| crystal | space group | system | theory | isotopically pure κph [W/mK] | κL at 100 nm grain size [W/mK] | lattice thermal diffusivity [mm²/s] | volumetric specific heat at constant volume [MJ/(m³ K)] |
|---|---|---|---|---|---|---|---|
| Rb4CuSi2O7 | P-1 | temp. 300 K | r2SCAN | 1.2 | 1.0 | 0.66 | 1.73 |